Formula  Space group  System  Method  Remark  Result
Hf3C2Sb  P63/mmc  -  r²SCAN  -  formation energy -0.9 eV/atom
FeCo4  R-3m  -  PET-OMat-S (machine-learned potential)  -  bulk modulus 168 GPa
Fr2RbPuCl6  Fm-3m  -  r2SCAN+U  -  energy above hull 10 meV/atom; density 4.18 g/cm³
NiPdF6  R-3  -  r2SCAN+U  -  elastic constant (C11) 83.4 GPa; elastic constant (C12) 10.7 GPa; elastic constant (C13) 44.6 GPa; elastic constant (C33) 112 GPa; elastic constant (C44) 55.9 GPa; elastic constant (C14) -23.5 GPa
In5N2P3  R3m  -  PET-MAD-S 1.6+D3(BJ) (machine-learned potential)  -  bulk modulus 87 GPa
IrSeBr  P3m1  -  r2SCAN+rVV10  -  energy above hull 54 meV/atom; cohesive energy 4.26 eV/atom; density 8.60 g/cm³; formation energy with spin-orbit coupling -0.319 eV/atom
TiVCr  Amm2  -  r²SCAN  -  net magnetic moment 0.0 μB/atom
Ce2PaO4Se  P4/mmm  -  r2SCAN+U  -  energy above hull 16 meV/atom; density 7.76 g/cm³
RaSb2F12  C2  -  HSE06  -  computed layer band gap 7.68 eV
Mg2NbIn4  I4/mmm  -  r²SCAN  -  interband ε2 (0.5 eV) 48; interband ε2 (0.75 eV) 34; interband ε2 (1 eV) 18; interband ε2 (1.25 eV) 13; interband ε2 (1.5 eV) 13; interband ε2 (2 eV) 18
Be4ZnSe5  R3m  -  PBEsol  -  mean electron effective mass 0.36 m_e
ZnTaNi2  P4/mmm  -  PBEsol  -  density of states within about 0.2 eV of the Fermi level 0.589 states/eV per atom; shear modulus (Hill average) 71.24 GPa; Young's modulus (Hill average) 190.4 GPa; elastic constant C11 258.2 GPa; elastic constant C12 157.8 GPa; elastic constant C13 170.3 GPa
Y2PdSi3  Fmmm  (100) surface plane, terminated by 2 Y over PdSi3  r²SCAN  -  work function 3.6 eV
KMg4AsP2  P4/mmm  -  r²SCAN  -  electron density of states mass 0.43 m_e; effective density of conduction states at 300 K 7.1e+18 per cm³; distance to the next conduction band 1.31 eV; hole mass 0.91 m_e; hole density of states mass 2.7 m_e; effective density of valence states at 300 K 1.1e+20 per cm³
Na3GdI3Br3  R3  155Gd Mössbauer spectrum  r2SCAN+rVV10  -  isomer shift against a source in SmPd3 (Gd) 0.54 mm/s; quadrupole coupling (Gd) 0.18 mm/s; field gradient Vzz (Gd) 0.40 ×10²¹ V/m²; field gradient's asymmetry (Gd) 0.00
YbFe2Ge2  I4/mmm  (100) surface plane, d_slab = 3.9 Å  PBEsol  -  surface energy 1.6 J/m2
Si6CSn4Ge  P1  -  PBEsol  -  volume 22 Å³/atom
cubic perovskite BaNbO3  Pm-3m  tungsten-for-niobium substitution (W(Nb)), 1 out of 7  rev-vdW-DF2  -  density of states within about 0.4 eV of the Fermi level 0.260 states/eV per atom
zinc orthosilicate-III  Pnma  missing oxygen atom (V(O)), 4c site at fractional coordinates (0.39, 0.25, 0.86), growth optimized for forming this defect  r2SCAN with HSE06 band edges  further charges may be stable  formation energy with Fermi level at valence band top (charge +2) -2.43 eV; formation energy with Fermi level at valence band top (charge +1) 0.19 eV; formation energy with Fermi level at valence band top (charge 0) 1.93 eV
Ti2CSi  P63/mmc  +0.5% equibiaxial strain in (0001)  PET-MAD-S 1.6 (machine-learned potential)  -  energy relative to the unstrained cell 0.487 meV/atom; mean in-plane stress, positive in tension 1.216 GPa
Nb2V2GeSi  P4mm  -  HSE06  -  bulk modulus 208 GPa
Sr3LaAsTe2Se  R3m  -  r2SCAN+rVV10  -  net magnetic moment 0.0 μB/atom
Hf2IrAl3  P63/mmc  -  r²SCAN  -  mean interband ε2 from 800 to 2500 nm 27
WN(10-10)/LaOF(001) stack  -  -  r2SCAN+rVV10  this method failed a lab check: work of separation  work of separation 1.00 J/m²